DFT results

Formula; Space group; Functional; Result
Cr2CuRh9; P4/mmm; r²SCAN; highest spin moment in any atom-centred sphere 2.59 μ_B
VIrGa; Cmcm; r²SCAN; highest spin moment in any atom-centred sphere 1.14 μ_B
Ir6O19Sr4; I23; r²SCAN; highest spin moment in any atom-centred sphere 0.51 μ_B
CrGa6La2; Fm-3m; r²SCAN; highest spin moment in any atom-centred sphere 3.14 μ_B
Mn3Sc2; Cmce; r²SCAN; "highest spin moment in any atom-centred sphere 3.25 μ_B; relative energy of the lowest-lying non-altermagnetic spin structure (lowest altermagnet taken as zero) -138 meV per magnetic atom"
Ba3CaLa2Cu6O13; Cm; r2SCAN+U; "highest spin moment in any atom-centred sphere 0.60 μ_B; avg. spin splitting (VBM − 1 eV to VBM) 0.024 eV; mean spin-splitting energy over the first 1 eV of the unoccupied bands 0.026 eV; relative energy of the lowest-lying non-altermagnetic spin structure (lowest altermagnet taken as zero) 0.4 meV per magnetic atom"
Cs2NaYbCl6; Fm-3m; r2SCAN+rVV10; highest spin moment in any atom-centred sphere 0.89 μ_B
O8Si2Sr3V; P-3m1; r2SCAN+U; highest spin moment in any atom-centred sphere 2.22 μ_B
I4KPu; Cmc21; r2SCAN+U; "highest spin moment in any atom-centred sphere 4.90 μ_B; relative energy of the lowest-lying non-altermagnetic spin structure (lowest altermagnet taken as zero) -4.8 meV per magnetic atom"
AsSc3; Cmcm; r²SCAN; "highest spin moment in any atom-centred sphere 0.33 μ_B; relative energy of the lowest-lying non-altermagnetic spin structure (lowest altermagnet taken as zero) -11 meV per magnetic atom"
Mn2O8Pd3; C2/m; r2SCAN+U; highest spin moment in any atom-centred sphere 4.00 μ_B
CrNb4Si3; I4/mcm; r²SCAN; highest spin moment in any atom-centred sphere 2.49 μ_B
CsCdVBr6; C2; r2SCAN+U+rVV10; highest spin moment in any atom-centred sphere 1.85 μ_B
Ag3F18Sb2; P21/c; r2SCAN+rVV10; "highest spin moment in any atom-centred sphere 0.52 μ_B; avg. spin splitting (VBM − 1 eV to VBM) 0.005 eV; mean spin-splitting energy over the first 1 eV of the unoccupied bands 0.006 eV"
PtRh3V4; Pmma; r²SCAN; "highest spin moment in any atom-centred sphere 1.13 μ_B; relative energy of the lowest-lying non-altermagnetic spin structure (lowest altermagnet taken as zero) -8.0 meV per magnetic atom"
Cu4Gd4Rb2S9; C2/m; r²SCAN; highest spin moment in any atom-centred sphere 6.95 μ_B